DFT results

Zn2Al2Se5 (P-3m1) by SevenNet-l3i5+D3(BJ) (machine-learned potential) => conventional cell volume (9 atoms) 199.8 Å³
TaGe2 (I4/mmm, #139) by rev-vdW-DF2 => unit cell volume (6 atoms) 99.98 Å³, volume per atom 16.66 Å³